First-principles data

## Sc2CuGa3 in I-42d
DFT-r2SCAN results
net magnetic moment: 0.00 μB per atom

## HfBeAs in P63/mmc
DFT-r2SCAN results
net magnetic moment: 0.00 μB per atom

## alpha-LiGaO$_2$ in R$\bar{3}$m
DFT-PBE results
net magnetic moment: 0.00 μB per atom

## Zn$_4$MnO$_2$N$_3$ in P1
r2SCAN+rVV10 results
remark: the magnetic order is undecided
net magnetic moment: 0.20 μB per atom